Compound & Symmetry & Method & Result \\
\hline
BaPd$_{5}$ & P6/mmm & r2SCAN & maximum zone-center phonon frequency without the nonanalytic correction 222 cm⁻¹; frequency of the lowest-lying optical mode 58 cm⁻¹; in-phase vibration frequency of Ba and its periodic replicas 87.4 cm⁻¹ \\
K$_{2}$PaF$_{7}$ (potassium heptafluoroprotactinate(V)) & C2/c & r2SCAN+rVV10 & maximum zone-center phonon frequency without the nonanalytic correction 548 cm⁻¹; absolute Raman efficiency of the dominant line in the 120–400 cm⁻¹ window 10.6 10⁻⁹ per cm and steradian; integrated intensity of the strongest Raman peak between 120 and 400 cm⁻¹ relative to the whole spectrum 6 %; combined scattering efficiency of all Raman peaks from 120 to 400 cm⁻¹ (longitudinal optical phonons omitted) 77.2 10⁻⁹ per cm and steradian \\